First-principles data

r2SCAN+rVV10 run on Cu2BeSiTe4 in I-42m, self-trapped electron (remark: no self-trapped carrier was found) finished: self-trapping energy = 0.00 eV
r²SCAN run on HgRh2Se4 in Fd-3m, small electron polaron (remark: no self-trapped carrier was found) finished: self-trapping energy = 0.00 eV
r2SCAN+rVV10 run on GaTeCl in Pnnm, small electron polaron (remark: no self-trapped carrier was found) finished: self-trapping energy = 0.00 eV
r²SCAN run on BiMgVO5 in P2_1/c, hole trapped by its own lattice distortion finished: self-trapping energy = 0.47 eV, height of the level above the top of the valence band = 1.23 eV, lattice distortion energy = 0.76 eV, hopping barrier = 0.14 eV
r²SCAN run on Bi2MgO5 in Pbca, small electron polaron (remark: no self-trapped carrier was found) finished: self-trapping energy = 0.00 eV
r²SCAN run on rock-salt cadmium(II) sulfide, hole trapped by its own lattice distortion (remark: no self-trapped carrier was found) finished: self-trapping energy = 0.00 eV
r2SCAN+rVV10 run on Ag2In2TeSe3 in C2, self-trapped electron (remark: no self-trapped carrier was found) finished: self-trapping energy = 0.00 eV
r²SCAN run on SrCa5S6 in C2/m, self-trapped hole (remark: no self-trapped carrier was found) finished: self-trapping energy = 0.00 eV